Computed values

| Formula | Functional | Remark | Binding energy between the layers [meV/Å²] | Interlayer separation [Å] | Dipole-induced potential step at the interface [eV] |
|---|---|---|---|---|---|
| bilayer with WSeTe on top of PtTeSe | r²SCAN+rVV10 | unreliable, as it has next to no gap | 16.7 | 3.66 | -0.309 |
| bilayer with InSe on top of SnS | r²SCAN+rVV10 | - | 15.2 | 3.40 | 0.0309 |
| bilayer with HfNCl on top of ZrNI | r²SCAN+rVV10 | - | 13.95 | 3.575 | -0.039 |
| bilayer with YOBr on top of HfSeS | r²SCAN+rVV10 | - | 11.6 | 3.41 | -0.0675 |